r²SCAN run on ScZrInGa (P4mm) finished: unit-cell volume (4 atoms) = 81.24 Å³, volume per atom = 20.31 Å³
r²SCAN run on indium gallium sulfide In3GaS4 (Pm) finished: volume of the unit cell = 191.9 Å³, number of formula units Z = 1, volume per atom = 23.99 Å³
SevenNet-l3i5 (machine-learned potential) run on Ga2CO (R3m) finished: unit cell volume (hexagonal axes, Z = 3) = 153.8 Å³
r2SCAN+rVV10 run on cesium niobium chloride CsNbCl6 (R-3) finished: cell volume (hexagonal axes) = 675.4 Å³, number of atoms in the cell = 24, volume per atom = 28.14 Å³